Computed values

Formula & Space group & Functional & Result \\
\hline
Ba2LaCu5S6 & C2/m & r²SCAN & Ba-projected mean phonon frequency 84 cm⁻¹; La-projected mean phonon frequency 120 cm⁻¹; Cu-projected mean phonon frequency 116 cm⁻¹; S-projected mean phonon frequency 226 cm⁻¹ \\
CaMn(BO3)2 & R-3 & r2SCAN+U & Ca-projected mean phonon frequency 208 cm⁻¹; Mn-projected mean phonon frequency 348 cm⁻¹; B-projected mean phonon frequency 883 cm⁻¹; O-projected mean phonon frequency 521 cm⁻¹ \\
HgMgSSe & R3m & r2SCAN+rVV10 & Mg-projected mean phonon frequency 241 cm⁻¹; Hg-projected mean phonon frequency 60 cm⁻¹; Se-projected mean phonon frequency 148 cm⁻¹; S-projected mean phonon frequency 226 cm⁻¹ \\
half-Heusler CuMgSb & - & r²SCAN & Mg-projected mean phonon frequency 208 cm⁻¹; Cu-projected mean phonon frequency 144 cm⁻¹; Sb-projected mean phonon frequency 124 cm⁻¹ \\
Ba5LaO6 & C2/m & r²SCAN & Ba-projected mean phonon frequency 97 cm⁻¹; La-projected mean phonon frequency 126 cm⁻¹; O-projected mean phonon frequency 245 cm⁻¹ \\
B$_{2}$BaS$_{4}$ & Cc & r²SCAN & Ba-projected mean phonon frequency 73 cm⁻¹; B-projected mean phonon frequency 629 cm⁻¹; S-projected mean phonon frequency 271 cm⁻¹ \\
Ga4BiAs3 & Amm2 & r2SCAN+rVV10 & Ga-projected mean phonon frequency 169 cm⁻¹; Bi-projected mean phonon frequency 99 cm⁻¹; As-projected mean phonon frequency 176 cm⁻¹ \\